Calculated properties

formula, symmetry, functional, remark, result, experimental value
ZnCu2O4, I41/amd, DFT-HSE06, -, high-frequency dielectric constant 5.68; refraction index 2.38; refractive index anisotropy (Δn) 0.802; sub-gap reflectivity R 0.167; high-frequency polarizability α∞ 11.1 Å³ per formula unit, -
LiMnO4·3H2O, P63mc, r²SCAN and r²SCAN+rVV10, -, high-frequency dielectric constant 2.95; ionic dielectric constant 3.14; refraction index 1.72; refractive index anisotropy (Δn) 0.072; sub-gap reflectivity R 0.070; high-frequency polarizability α∞ 12.3 Å³ per formula unit, -
gillespite (FeBaSi4O10), -, DFT-HSE06, -, high-frequency dielectric constant 2.56; refraction index 1.60; refractive index anisotropy (Δn) 0.009; sub-gap reflectivity R 0.053; high-frequency polarizability α∞ 18.8 Å³ per formula unit, "refractive index 1.621 (gillespite, at 589 nm, in the basal plane), size of the birefringence 0.002 (gillespite, single crystal, at 589 nm)"
CrHfF6, I4/mmm, r²SCAN+U and HSE06, has imaginary modes, high-frequency dielectric constant 2.01; ionic dielectric constant 3.38; refraction index 1.42; refractive index anisotropy (Δn) 0.001; sub-gap reflectivity R 0.030; high-frequency polarizability α∞ 8.30 Å³ per formula unit, -
FeC6H2O4N2·2H2O, P-1, DFT-HSE06, -, high-frequency dielectric constant 3.89; refraction index 1.97; refractive index anisotropy (Δn) 1.000; sub-gap reflectivity R 0.107; high-frequency polarizability α∞ 22.4 Å³ per formula unit, -
NiBr2, R-3m, DFT-HSE06, -, high-frequency dielectric constant 4.27; refraction index 2.07; refractive index anisotropy (Δn) 0.262; sub-gap reflectivity R 0.121; high-frequency polarizability α∞ 8.85 Å³ per formula unit, -
hambergite (Be2BO4H), -, r²SCAN0, -, high-frequency dielectric constant 2.45, -
InGeNbO6, P42nm, DFT-HSE06, -, high-frequency dielectric constant 4.53; refraction index 2.13; refractive index anisotropy (Δn) 0.087; sub-gap reflectivity R 0.130; high-frequency polarizability α∞ 13.1 Å³ per formula unit, -